Simulation summary

r²SCAN+rVV10 gives Y3BiSe (Pnma) a volume per atom of 27 A^3/atom. r²SCAN gives monoclinic KCoIrSe3 (P21/m) a volume per atom of 23 A^3/atom. r²SCAN gives EuNi4B (P6/mmm) a volume per atom of 13 A^3/atom. r²SCAN predicts that rhombohedral Y2Ni6B (R-3m) has a volume per atom of 13 A^3/atom.